DFT results

| compound | space group | theory | result |
|---|---|---|---|
| cubic LuNi | Pm-3m, no. 221 | LDA | unit cell volume (2 atoms) 33.09 Å³; volume per atom 16.55 Å³ |
| SrTiNiAs2 | I-4m2 | SCAN+rVV10 | unit cell volume (Z = 2) 198.9 Å³ |
| hexagonal Pd2BiSn | P-6m2, no. 187 | PET-OMAD-S (machine-learned potential) | unit cell volume 83.47 Å³; number of atoms in the cell 4 |
| tetragonal CrRh2Sn | I4/mmm, no. 139 | PBEsol | volume of the unit cell (Z = 2) 117.7 Å³; volume per atom 14.71 Å³ |
| tetragonal CuIn5 | P4/mmm, no. 123 | BEEF-vdW | conventional cell volume (6 atoms) 152.4 Å³ |
| half-Heusler MnPtSb | - | PBEsol | unit cell volume (Z = 4) 231.5 Å³ |
| Zr12Ir2TeSe3 | P-6 | r2SCAN | volume of the conventional unit cell (18 atoms) 368.9 Å³ |
| trigonal HfZrS | P-3m1, no. 164 | r2SCAN | conventional cell volume (Z = 2) 117.6 Å³ |
| orthorhombic TaNb3CN | Imm2, no. 44 | r2SCAN | volume of the conventional unit cell (12 atoms) 167.1 Å³; volume per atom 13.93 Å³ |
| rhombohedral Cd2Zn5Se7 | R3m, no. 160 | PBEsol | cell volume (hexagonal axes, Z = 3) 1005 Å³ |
| trigonal NaPbLaCl6 | P3, no. 143 | r2SCAN+rVV10 | conventional cell volume 218.6 Å³; number of atoms in the cell 9; volume per atom 24.29 Å³ |
| hexagonal ScS | P63/mmc, no. 194 | PET-MAD-S 1.6 (machine-learned potential) | unit-cell volume 142.1 Å³; number of atoms in the cell 8 |
| tetragonal LiCa2GdS4 | I4/mmm, no. 139 | r2SCAN | unit-cell volume 355.5 Å³; number of atoms in the cell 16; volume per atom 22.22 Å³ |
| tetragonal ordered InSb0.5As0.5 | P-4m2, no. 115 | PBEsol | volume of the conventional unit cell (4 atoms) 124.4 Å³ |
| tetragonal HfZnAl2 | P4/mmm, no. 123 | revTPSS | conventional cell volume 64.27 Å³; number of formula units Z 1; volume per atom 16.07 Å³ |
| tetragonal Mo3Ge2Si4 | I4/mmm, no. 139 | r2SCAN | conventional cell volume (18 atoms) 250.4 Å³ |
| monoclinic Nd2W3O12 | C2/c, no. 15 | r2SCAN | unit cell volume 991.4 Å³; number of formula units Z 4 |
| MnFePtNi5 | P4/mmm | PET-OMat-S (machine-learned potential) | unit cell volume (Z = 1) 94.63 Å³ |
| L12 TaRh3 | Pm-3m, no. 221 | rev-vdW-DF2 | unit cell volume 58.33 Å³; number of atoms in the cell 4 |
| cubic LaB6 | Pm-3m, no. 221 | PBE | cell volume (7 atoms) 71.69 Å³ |
| rock-salt SnTe | Fm-3m, no. 225 | optB88-vdW | unit cell volume (Z = 4) 264.0 Å³; volume per atom 33.00 Å³ |
| La2NiCoO6 | P21/c | r2SCAN+U | cell volume 229.6 Å³; number of atoms in the cell 20 |
| hexagonal K3Sb | - | PBEsol | cell volume V 335.4 Å³; number of formula units Z 2 |
| hexagonal MoC2 | P6222, no. 180 | PBE | cell volume V (9 atoms) 78.87 Å³ |